DFT results

## Fm-3m BaTe(100) on Fm-3m HoN(100)
r²SCAN+rVV10 results
ideal work of separation (W_sep): 0.495 J/m²
shortest distance across the interface: 3.32 Å
interface dipole potential step ΔV: 0.216 eV

## Pd(001)/LaInO3(100) stack
r²SCAN+rVV10 results
remark: this method failed a lab check: a work of adhesion's change between two substrates
separation work: 1.70 J/m²
adhesion work (no more than twice the surface energy of the metal): 1.70 J/m²
Young's contact angle: 101 °